Computed values

At the r2SCAN+D3(BJ) level, VN2F4 in P-1 shows a bulk modulus of 15 GPa.

As measured, Be4Si2O7(OH)2 (Cmc21) has a bulk modulus of 70 GPa (bertrandite, single crystal, isothermal, static compression). According to vdW-DF2, orthorhombic Be₄Si₂O₇(OH)₂ in Cmc2₁, No. 36 has a bulk modulus of 79 GPa.